First-principles data

DFT (r2SCAN) gives Mg₂CdZn₃ intermetallic (P6₃/mmc) a heat of formation of -0.11 eV atom⁻¹.